compound	symmetry	functional	unit-cell volume (Z = 2) [Å³]
F4RbSb	P21/m, monoclinic	r²SCAN	215.5